DFT results

tungstenite (tungsten disulphide) (WS2) in P6_3/mmc, no. 194 by r2SCAN+rVV10, harmonic, at constant volume => constant-volume heat capacity at 298 K (r2SCAN, harmonic approximation) 63.0 J/(mol K) [lab value: heat capacity 63.5 J/(mol K) (298 K)]
Cu2HgSnS4 in I-42m, no. 121, element: Cu by r2SCAN, harmonic, at constant volume => constant-volume heat capacity at 298 K (r2SCAN, harmonic approximation) 184.0 J/(mol K)
MgBe2N2 in P-3m1, no. 164 by r2SCAN, harmonic, at constant volume => constant-volume heat capacity at 298 K (r2SCAN, harmonic approximation) 71.0 J/(mol K)
C49 HfSi2 in Cmcm by r2SCAN, harmonic, at constant volume => constant-volume heat capacity at 298 K (r2SCAN, harmonic approximation) 65.7 J/(mol K) [lab value: heat capacity 66.53 J/(mol K) (298.15 K)]
Na3Tm5Ag2Te10 in P-3m1, element: Ag by r2SCAN, harmonic, at constant volume => constant-volume heat capacity at 298 K (r2SCAN, harmonic approximation) 488 J/(mol K)
HfZnAl2 in P4/mmm, no. 123 by r2SCAN, harmonic, at constant volume => constant-volume heat capacity at 298 K (r2SCAN, harmonic approximation) 90.8 J/(mol K)
Lu2IrH2 in I4/mmm by r2SCAN, harmonic, at constant volume => constant-volume heat capacity at 298 K (r2SCAN, harmonic approximation) 80.0 J/(mol K)
elpasolite Cs2LiYCl6 in Fm-3m by r2SCAN+rVV10, harmonic, at constant volume => constant-volume heat capacity at 298 K (r2SCAN, harmonic approximation) 238 J/(mol K)
Ir2ZnAl in Fm-3m, no. 225, element: Zn by r2SCAN, harmonic, at constant volume => constant-volume heat capacity at 298 K (r2SCAN, harmonic approximation) 91.6 J/(mol K)
Sn2ClF7 in P4mm, no. 99 by r2SCAN+rVV10, harmonic, at constant volume => constant-volume heat capacity at 298 K (r2SCAN, harmonic approximation) 210 J/(mol K)
CsBaSb in P6_3/mmc, no. 194, element: Ba by r2SCAN+rVV10, harmonic, at constant volume => constant-volume heat capacity at 298 K (r2SCAN, harmonic approximation) 74.1 J/(mol K)
Na2ZnNiO4 in P2/c by r2SCAN, harmonic, at constant volume => constant-volume heat capacity at 298 K (r2SCAN, harmonic approximation) 156.0 J/(mol K)